HSE06 gives a two-dimensional structure of ordered W0.5Mo0.5S1.5Se0.5 (+2% uniaxial strain in its plane, at right angles to a shortest lattice vector, other dimensions held) (remark: doubtful) an E_vac − E_VBM of 6.30 eV. r2SCAN with HSE06 band edges gives O on As's site in BeSiAsP (I212121) a N_unpaired (q = +1) of 0.00, a N_unpaired (q = 0) of 1 and a N_unpaired (q = -1) of 0.00. r2SCAN+rVV10 gives Bi2CdBaKCs (Pmc21) a zz component of the Cd electric-field-gradient tensor in its principal axis system of -3.38 ×10²¹ V/m² and an electric field gradient asymmetry η at the cadmium nucleus of 0.60. PBEsol with spin–orbit coupling predicts that CaMgAu5 intermetallic (I-4m2) has a ρ_a(300 K) of 16 μΩ-cm and an electrical resistivity along the c axis at 300 K of 22 μΩ-cm. r2SCAN gives Y4Ni3Pt intermetallic (Pmm2) a Fermi-level DOS including spin-orbit effects of 0.72 per eV per atom and a cohesive energy with SOC of 5.01 eV per atom. r2SCAN+rVV10 gives VTeI (P21/m) a Curie point T_c of 424 K, a T_MF of 1340 K, a paramagnetic Curie–Weiss temperature of 1340 K, a total magnon bandwidth W_mag of 635 meV, a D_sw of 281 meV Å² and a micromagnetic exchange stiffness of 2.6 pJ/m. r2SCAN predicts that CaNi4B4 (P42/n) has a zz component of the Ca electric-field-gradient tensor in its principal axis system of 4.31 ×10²¹ V/m², an electric field gradient asymmetry η at the calcium nucleus of 0.00, an abs(C_Q) for Ca of 4.25 MHz, a highest Ca NQR frequency of 0.911 MHz, a zz component of the Ni electric-field-gradient tensor in its principal axis system of 1.79 ×10²¹ V/m² and an electric field gradient asymmetry η at the nickel nucleus of 0.89. r2SCAN predicts that Ag2RbPSeS3 (Cm) has a mean atomic volume of 24.2 Å^3/atom. r2SCAN with HSE06 band edges gives a Dy atom occupying a Cd lattice site in wurtzite-stannite CCdTS (remark: 4f levels left out) a trap level E_t − E_v (+1/0) of 1.12 eV and a trap depth E_c − E_t (+1/0) of 0.01 eV. r2SCAN with hybrid band edges predicts that amorphous Tb0.6In0.4O1.5 deposited on WSe2 monolayer (remark: a learned potential made the glass; this method failed its lab check; 4f levels left out) has a conduction band discontinuity (Tb0.6In0.4O1.5 relative to WSe2) of 1.053 eV and a valence band discontinuity (barrier for holes) of 1.439 eV. r2SCAN+rVV10 gives Cu(111) on CeO2(111) (fluorite structure) (remark: this method failed a lab check: a work of adhesion's change between two substrates) an ideal work of separation (W_sep) of 1.21 J/m², an effective work of adhesion min(W_sep, 2γ_metal) of 1.21 J/m² and a contact angle θ of 110 deg. r2SCAN gives Fe3Pt intermetallic (I4/mmm) a bare intraband plasma frequency ħω_p of 6.29 eV, a lowest of the three principal unscreened plasma energies of 6.19 eV, a localized surface plasmon resonance quality factor −ε_1/ε_2 at 633 nm of 0.30, a solar-weighted absorptance of an optically thick sample of 34 %, a fraction of daylight transmitted by a 10-nm-thick film of 21 % and a spectral width of the hyperbolic regime of 0.00 eV. r2SCAN predicts that BiNa2AtO6 (P21/c) has a ΔH_f of -1.07 eV per atom. PBEsol predicts that Ga2Al2N3P (P3m1) (+1.6% uniaxial strain along [1-100]) has a lattice parameter a of 3.325 Å, a lattice constant c of 10.91 Å, a ρ_calc of 4.279 g cm⁻³, an avg. NN distance r_NN of 1.982 Å, a shortest P nearest-neighbour distance of 2.209 Å and a first-shell P bond distance (max.) of 2.377 Å. r2SCAN gives gamma-lithium aluminum oxide an ω_max(Γ) without LO-TO splitting of 848 cm-1, a dominant Raman peak position (120–400 cm⁻¹ window) of 275 cm-1, a scattering efficiency S of the strongest band at Raman shifts from 120 to 400 cm⁻¹ of 7.1 10⁻⁹ per cm and steradian, a fraction of the full spectrum's integrated Raman intensity due to the strongest line from 120 to 400 cm⁻¹ of 13 % and a differential Raman cross-section per unit volume summed over all non-LO lines between 120 and 400 cm⁻¹ of 14.7 10⁻⁹ per cm and steradian. r2SCAN predicts that MnBaO2Se (Cmcm) has a Ba rms displacement from equilibrium along a, ⟨u_a²⟩^(1/2), at 298 K of 0.083 Å, a b-axis RMS displacement of Ba at 298 K of 0.121 Å, a √⟨u_c²⟩ of Ba at 298 K of 0.112 Å, a Mn rms displacement from equilibrium along a, ⟨u_a²⟩^(1/2), at 298 K of 0.075 Å, a b-axis RMS displacement of Mn at 298 K of 0.108 Å and a √⟨u_c²⟩ of Mn at 298 K of 0.076 Å. r2SCAN predicts that NiCu2 intermetallic (P-62m) has a density of states within about 0.2 eV of the Fermi energy of 0.593 states/eV per atom. r2SCAN predicts that the gallium aluminum nitride Ga3AlN4 (Cm) has an ion-clamped dielectric constant of 5.07, a phonon contribution to the static permittivity of 4.33, a n of 2.25, an optical birefringence of 0.035, a sub-bandgap reflectance of 0.148 and an electronic polarizability α_e of 12.2 Å³ per formula unit. r2SCAN gives the molybdenum chromium aluminum boride MoCrAl2B2 (Amm2) (remark: metallic, and in good metals electrons carry most of the heat) a bulk/shear modulus ratio of 1.40, a speed of longitudinal sound waves of 8.57 km/s, a transverse wave speed c_T of 5.18 km/s, a mean sound velocity v_m of 5.73 km/s, a Debye temperature (Θ_D) of 769 K and a κ_min of 2.1 W m⁻¹ K⁻¹. HSE06 predicts that LaPdBi intermetallic (F-43m) has a mean atomic volume of 27.5 Å^3/atom. r2SCAN predicts that mercury(II) tungstate (HgWO4) (C2/c) (at 600 K) has a frequency below which phonons contribute 50% of κ_L of 46 cm-1 and a frequency below which phonons contribute 90% of κ_L of 470 cm-1. r2SCAN gives ordered Ba2GeSe0.5S3.5 (P1) a lowest zone-center optical phonon frequency (negative if imaginary) of 39.90 cm-1, an average electronic part of the relative permittivity of 4.686 and a n_avg (long-wavelength limit, mean over directions) of 2.165. r2SCAN predicts that BiBaO2I (I4mm) has a static k value of 26.8. PBEsol gives Mn2Fe3Pt2Ni (Pmm2) (at 9 GPa) (remark: not the ground state; doubtful: it relaxed to a cell whose proportions differ from the given one's by over 8%) a mean atomic volume of 11.5 Å^3/atom.